Calculated properties

ScZr2Fe3 (space group P4/mmm) | r2SCAN | average QTAIM atomic volume of Sc 11.3 Å³ | average QTAIM atomic volume of Zr 14.7 Å³ | average QTAIM atomic volume of Fe 19.2 Å³
Al16O3 (space group P3m1) | r2SCAN+rVV10 | total magnetic moment per atom 0.00 μB per atom
KNH2SO3 (space group Pbcm) | HSE06 | calculated E_g^dir 7.31 eV | calculated electronic band gap E_g with SOC included 7.15 eV
NaSm3SiS7 (space group P6_3), (10-10) surface plane, top layer a half layer of Na, then S, from the bulk band edges | HSE06 (remark: 4f levels left out) | surface electron affinity (EA) 1.65 eV
Sc2GaSi (space group P2_1/m) | r2SCAN | electric field gradient V_zz at Ga -4.15 ×10²¹ V/m² | Ga-site field-gradient asymmetry parameter 0.96 | Ga quadrupolar coupling constant C_Q (absolute value) 17.2 MHz | position of the highest-frequency peak in the gallium NQR spectrum 9.82 MHz | electric field gradient V_zz at Si -1.43 ×10²¹ V/m² | Si-site field-gradient asymmetry parameter 0.11
Sr2CdO3 (space group Imm2), neutral Sr-on-Cd antisite, 30-atom cell, from the pure elements | HSE06 (remark: doubtful: it includes the strain energy of another functional's geometry) | formation energy -3.41 eV
gamma-TiAl (space group P4/mmm) | HSE06 | N(E) within ~0.4 eV of E_F 0.587 states/eV per atom
ternary skutterudite Rh2Ge3Se3 (space group R-3), I on Se's site, site 18f at 0.02 0.19 0.33 | HSE06 (remark: further charges may be stable) | E(+/0) - E_VBM 0.93 eV | E_CBM - E(+/0) 0.04 eV
Ca3Ag2Al7 (space group R-3m) | r2SCAN | shortest Ag–Al bond length 2.69 angstrom | d_NN(Al–Al) 2.76 angstrom | shortest Ca–Ag bond length 3.23 angstrom | shortest Ca–Al bond length 3.25 angstrom
Zn2MnTe3 (space group Cc) | r2SCAN+rVV10 | n(Zn 3d) per atom summed over filled states 10 | zinc 3d band centre (filled states only, valence band top at zero) -6.79 eV | n(Mn 3d) per atom summed over filled states 5.4 | manganese 3d band centre (filled states only, valence band top at zero) -2.94 eV | n(Te 5s) per atom summed over filled states 1.9 | tellurium 5s band centre (filled states only, valence band top at zero) -10.98 eV
C-type Sm2O3 | r2SCAN | average QTAIM atomic volume of Sm 16.3 Å³ | average QTAIM atomic volume of O 16.3 Å³
CuInSnTe3Se (space group P1) | PBEsol (remark: without LO-TO splitting) | maximum zone-center phonon frequency (no LO-TO splitting) 201 1/cm
Ca2CuO2Cl (space group R-3m) | r2SCAN shifted to the HSE06 gap | static index of refraction (electronic only) 1.87 | high-frequency dielectric constant 3.51 | index of refraction at 589 nm 1.93 | Δn(λ → ∞) 0.088 | refractive-index anisotropy at 589 nm 0.114 | reciprocal dispersive power 20
Sc2MgPt4Ga (space group P4/mmm) | r2SCAN | spectral width of the hyperbolic regime 0.00 eV | mean imaginary part of the interband dielectric function from 800 to 2500 nm 32
Zr3WN6 (space group Cmc2_1), hole-type charge carriers | r2SCAN + SOC | maximum PF/τ at 300 K 12 ×10¹⁰ W/(m K² s) | maximum PF/τ at 600 K 22 ×10¹⁰ W/(m K² s) | maximum PF/τ at 900 K 30 ×10¹⁰ W/(m K² s)
Pd3V2S8 (space group P-3m1), hole-type charge carriers | HSE06 + SOC | S at carrier concentration 1e+18 cm⁻³ and T = 900 K 768 μV K⁻¹ | S at carrier concentration 1e+19 cm⁻³ and T = 900 K 570 μV K⁻¹ | S at carrier concentration 1e+20 cm⁻³ and T = 900 K 372 μV K⁻¹ | S at carrier concentration 1e+21 cm⁻³ and T = 900 K 183 μV K⁻¹
Na9Co2O7 (space group Pca2_1) | r2SCAN+U | average Bader charge of Na 0.85 e | average Bader charge of Co 1.21 e | average Bader charge of O -1.43 e
In2NpCl8 (space group C2/m) | r2SCAN+rVV10 | effective mass of electrons 34.00 m_0
Li3WO4 (space group P-1) | r2SCAN+U | shortest W–O bond length 1.84 angstrom | shortest Li–O bond length 1.96 angstrom
YScP2 (space group P4/mmm) | r2SCAN | intraband plasma frequency 1.91 eV | root mean square (RMS) electron velocity on the Fermi surface 5.75 ×10⁵ m/s | λ × ρ_0 80.8 ×10⁻¹⁶ Ω m² | lowest Drude plasma frequency 1.79 eV | largest principal plasma frequency 2.13 eV | best-axis ρλ 67.1 ×10⁻¹⁶ Ω m²
ZrMoWO8 (space group Cm), P = 3 GPa | PBEsol | m_h* (harmonic average over directions) 1.859 m_0
Mg3BN3 (space group P6_3/mmc) | r2SCANh | ΔH_f -1.04 eV/atom
Y4AsTe3 (space group Cmmm) | r2SCAN+rVV10 | shear modulus 38 GPa | Young modulus 97 GPa
BiRhO3 (space group R3c), T = 300 K | r2SCAN | lattice thermal conductivity κ_L 9.9 W/m·K | monoisotopic lattice thermal conductivity 9.9 W/m·K | κ_lat (grain size 100 nm) 5.3 W/m·K | thermal diffusivity α (lattice only) 3.7 mm²/s | isochoric heat capacity per unit volume 2.69 MJ/(m³ K) | heat-capacity-weighted anharmonic phonon linewidth as a percentage of frequency 2.0